Calculations on CaGdPt₂B₂ (space group No. 26) with PBE+U yield a cell volume V (Z = 2) of 208.2 Å³.
With PBEsol, we obtain for VW2Si4Ge2 (space group Cm) a cell volume V of 245.3 Å³ and a number of atoms in the cell of 18.
Calculations on Ni6Ag2SnPb11 (space group Pm) with HISS yield a cell volume V (Z = 1) of 438.9 Å³ and a volume per atom of 21.95 Å³.
With LDA, we obtain for Sr2TeCl2 (space group P-3m1) a cell volume V of 147.1 Å³ and a number of formula units Z of 1.